compound & symmetry & functional & result \\
\hline
ordered Mg0.25Zn0.75Ag & Pmm2 & r²SCAN & unit cell volume 130.0 Å³; number of atoms in the cell 8; volume per atom 16.25 Å³ \\
InAl2BN4 & P3m1 & rev-vdW-DF2 & volume of the unit cell (Z = 1) 111.4 Å³ \\
Zr2WIn & P4/mmm & PET-OMat-S (machine-learned potential) & volume of the unit cell (Z = 1) 82.94 Å³ \\
TaNb3N4O4 & Cm & r²SCAN & unit cell volume 323.8 Å³; number of formula units Z 2 \\
Si & - & SCC-DFTB (tight binding) & unit cell volume 162.7 Å³; number of atoms in the cell 8 \\
BaSrGa2 & P2_1/m & PBEsol & volume of the conventional unit cell 286.0 Å³; number of formula units Z 2; volume per atom 35.75 Å³ \\
SrSbBi & P4/nmm & r²SCAN & unit cell volume (Z = 2) 218.5 Å³ \\
LiRuCl2F4 & P-421m & r2SCAN+rVV10 & volume of the unit cell 236.3 Å³; number of formula units Z 2 \\
YRhBN & P4/nmm & r²SCAN & unit cell volume 101.4 Å³; number of atoms in the cell 8; volume per atom 12.67 Å³ \\
Ir5Co2SiGe3 & P3m1 & MACE-MPA-0 (machine-learned potential) & unit cell volume (Z = 1) 160.8 Å³ \\
CdSb & P4/mmm & PET-OMat-S (machine-learned potential) & unit cell volume 115.5 Å³; number of atoms in the cell 4; volume per atom 28.88 Å³ \\
Ag2AlGaS4 & I-4 & PBEsol+D3(BJ) & unit cell volume 323.4 Å³; number of formula units Z 2 \\
RuGaAl & I4mm & r2SCAN+rVV10 & cell volume V (6 atoms) 82.02 Å³ \\
C15H17N3O & P-1 & r2SCAN+rVV10 & unit cell volume 620.6 Å³; number of atoms in the cell 72; volume per atom 8.620 Å³ \\
RbSbCl6 & C2/c & r2SCAN+rVV10 & unit-cell volume 873.9 Å³; number of formula units Z 4 \\
AgLiTe & Pnma & PET-OMat-S (machine-learned potential) & conventional cell volume 291.9 Å³; number of atoms in the cell 12; volume per atom 24.32 Å³ \\
ordered Cd0.5Zn0.5Te & Cm & PBEsol & cell volume V 495.7 Å³; number of atoms in the cell 16; volume per atom 30.98 Å³ \\
LuSbO4 & C2/c & r²SCAN & unit cell volume 287.3 Å³; number of atoms in the cell 24 \\
TbRhSi3 & I4mm & r²SCAN & unit-cell volume 168.6 Å³; number of atoms in the cell 10 \\
Mn3Sn & P6_3/mmc & SCAN & cell volume 127.4 Å³; number of formula units Z 2; volume per atom 15.92 Å³ \\
ZrSiO4 & Cmmm & PBE & unit cell volume (12 atoms) 126.6 Å³ \\
SnSi3O8 & P3m1 & r²SCAN & volume of the conventional unit cell 232.3 Å³; number of formula units Z 1 \\
ScGa2Al2N5 & Cm & PET-OMat-S+D3(BJ) (machine-learned potential) & conventional cell volume 187.6 Å³; number of formula units Z 2; volume per atom 9.379 Å³ \\
LaInSe3 & C2/m & r2SCAN+rVV10 & cell volume (Z = 8) 1165 Å³ \\
Co4RhPt & Cmcm & r²SCAN & cell volume V 297.6 Å³; number of atoms in the cell 24 \\
PbPo & Fm-3m & r²SCAN & cell volume V 296.2 Å³; number of atoms in the cell 8; volume per atom 37.03 Å³ \\
MoPdGe & P4/nmm & MACE-MPA-0 (machine-learned potential) & unit-cell volume (6 atoms) 94.65 Å³; volume per atom 15.77 Å³ \\
FeNi15Ga2Sb2 & R-3m & r²SCAN & conventional cell volume (hexagonal axes, 60 atoms) 697.8 Å³ \\
Ga3AlP3Sb & Pmm2 & LDA & volume of the conventional unit cell (8 atoms) 172.5 Å³ \\
MgCd2Hg2Se5 & C2/m & r²SCAN & volume of the conventional unit cell (20 atoms) 460.1 Å³; volume per atom 23.00 Å³ \\
BaWF6 & Fm-3m & rSCAN & cell volume (Z = 4) 753.9 Å³ \\
WInOCl4 & C2/m & LDA & unit-cell volume (14 atoms) 283.2 Å³ \\